[r2SCAN] OsZn₆Mg₄₇N₃₆ (P6̄): unit-cell volume (Z = 1) = 1116 Å³
[PBEsol] MgGeP2 (I-42d): unit cell volume (16 atoms) = 352.3 Å³
[HSE06] MnFeCoNi (I-4m2) (remark: doubtful: it relaxed to a cell whose proportions differ from the given one's by over 8%): volume of the unit cell (8 atoms) = 99.36 Å³
[r2SCAN+D3(BJ)-ATM] Ir₃Ca₅S₁₂ (P6̄2m): cell volume V (Z = 1) = 399.1 Å³, volume per atom = 19.95 Å³
[PBEsol] Hg₂GeSiAs₄ (I4̄): unit cell volume = 391.5 Å³, number of formula units Z = 2, volume per atom = 24.47 Å³
[SevenNet-l3i5 (machine-learned potential)] Nb2O5 (Cmmm): volume of the conventional unit cell = 202.1 Å³, number of atoms in the cell = 14, volume per atom = 14.44 Å³
[PET-OMat-S (machine-learned potential)] Al2B4AsP5 (Cm): volume of the unit cell = 358.0 Å³, number of formula units Z = 2, volume per atom = 14.92 Å³
[PET-OMat-S (machine-learned potential)] Ni₃Co₂Si₁₀ (Immm): cell volume V (30 atoms) = 390.0 Å³
[PET-OMat-S (machine-learned potential)] Au₇Si₂ (P3̄m1): volume of the unit cell = 158.8 Å³, number of atoms in the cell = 9
[r2SCAN] Pd₃FeMn₄ (I4/mmm): volume of the conventional unit cell = 228.6 Å³, number of atoms in the cell = 16, volume per atom = 14.29 Å³
[rigid-ion Morse (force field)] SnZrBa₂O₆ (P4/mmm): volume of the unit cell (10 atoms) = 144.3 Å³
[rev-vdW-DF2] AlGeS₃ (P3̄1m): volume of the unit cell = 202.7 Å³, number of formula units Z = 2, volume per atom = 20.27 Å³
[r2SCANh] CoF₃ (cobalt(III) fluoride) (P4₂/mnm): unit cell volume (16 atoms) = 190.1 Å³
[r2SCAN] Zn2N (R-3m): conventional cell volume (hexagonal axes, 27 atoms) = 343.2 Å³
[PBEsol] MoFeSr₂Se₆ (Fm3̄m): cell volume V = 948.4 Å³, number of formula units Z = 4
[r2SCAN+U+rVV10] CrAuF₇ (P1̄): conventional cell volume (18 atoms) = 231.1 Å³